compound & symmetry & system & theory & result \\
\hline
hexagonal La$_7$Ni$_5$In$_6$Ge$_3$ & P$\bar{6}$, hexagonal & - & r2SCAN & 5s-projected electron count per In site in the occupied bands 1.1; mean energy of the filled indium 5s states measured from the Fermi level -5.56 eV; 5p-projected electron count per In site in the occupied bands 2.1; mean energy of the filled indium 5p states measured from the Fermi level -2.21 eV; 4s-projected electron count per Ge site in the occupied bands 1.3; mean energy of the filled germanium 4s states measured from the Fermi level -8.43 eV \\
tetragonal ordered BeTe$_{0.75}$Se$_{0.25}$ & I$\bar{4}$2m, tetragonal & - & HSE06 & ΔH$_f$ -0.6 eV atom⁻¹ \\
Er2Ru2O7 & Fd-3m & - & r2SCAN & Weiss constant θ without 4f-electron moments -425 K \\
tetragonal GaAl$_2$P$_3$ & I$\bar{4}$m2, tetragonal & +1.2% strain applied along the [001] axis & r2SCAN & average lateral strain -0.374 % \\